Simulation summary

PET-MAD-S 1.6 (machine-learned potential) predicts that KAcPb2Se4 [I4/mmm] has an atomic volume of 31.2 Å³ per atom.
r²SCAN+U gives trigonal F6LiNiSr [P-31c, #163] a largest sphere-integrated spin magnetisation of 2.24 Bohr magnetons.
DFT-r2SCAN predicts that tetragonal CaIrN [P4_2/mmc, #131] has a density of states at the Fermi level with spin-orbit coupling of 0.31 per eV per atom and a cohesive energy per atom with spin-orbit coupling (SOC) of 5.17 eV atom⁻¹.
DFT-HSE06 predicts that MnTiVTe4 [Cm] (remark: not the ground state; doubtful) has a total magnetic moment per atom of 0.87 μ_B/atom.
DD-RSH-CAM with spin-orbit coupling gives triclinic F13Ge2Sc2Te [P-1, #2] a computed DD-RSH-CAM direct–fundamental gap difference E_g,dir − E_g of 0.00 eV.
MEAM (force field) predicts that L10 CoPt (+2.4% uniaxial strain along [110], other dimensions held) (remark: without LO-TO splitting) has a highest phonon wavenumber at q = 0 (without LO–TO splitting) of 212 cm⁻¹.
DFT-r2SCAN predicts that the monoclinic MoTc2V8(010) surface [C2/m, #12] has a workfunction of 4.72 eV.
DFT-r2SCAN gives tetragonal Au2CrPd5 [I4/mmm, #139] a ħω_p (intraband, unscreened) of 5.39 eV, a minimum unscreened plasma energy over polarizations of 5.18 eV, a −Re(ε)/Im(ε) at a wavelength of 633 nm of 0.62, an α_s (opaque sample) of 32 %, a luminous transmittance T_lum for a 10 nm thin film of 30 % and an energy width ΔE of the hyperbolic window of 0.00 eV.
r²SCAN+rVV10 predicts that hexagonal Ru (10-10) on top of cubic HoTe (100) has a work of separation (WoS) of 3.11 J/m^2, a smallest cross-interface atomic separation of 2.69 Å and a ΔΦ (Ru relative to HoTe) of 1.59 eV.
DFT-r2SCAN gives ruthenium dissolved at low concentration in L12 scandium trialuminide [Pm-3m, #221] (remark: it replaces Al; with a chemical potential of -0.33 eV for the replaced atom) a ΔH_sol (elemental solute reference) of -0.86 eV.
r²SCAN+rVV10 predicts that cubic Ar (100) on top of orthorhombic Rh2O3 (100) has a work of separation (WoS) of 0.39 J/m^2, a smallest cross-interface atomic separation of 2.63 Å and an interface dipole potential step ΔV of -1.43 eV.
DFT-HSE06 predicts that orthorhombic lithium hydrosulfide [Pmc2_1, #26] has a computed minimum direct band gap of 4.70 eV and a computed E_gap with SO coupling of 4.70 eV.
DFT-HSE06 gives Hf2FeCoAl8 [I4/mmm] a DOS within ~0.4 eV of E_F of 0.292 states/eV per atom, a spin polarization P close to the Fermi level of 6.16 % and a maximum local spin moment of 1.700 Bohr magnetons.
MACE-MPA-0 (machine-learned potential) predicts that monoclinic CdMgPbSnTe4 [P2/m, #10] has a ΔE_f of -0.46 eV atom⁻¹.
r²SCAN+U gives K3UBr6 [P21/c] an average Bader volume of K of 23.0 Å³, an average Bader volume of U of 22.8 Å³ and an average Bader volume of Br of 46.3 Å³.
DFT-r2SCAN predicts that TiTc2Si [Fm-3m] has an atomic volume of 13.7 Å³ per atom.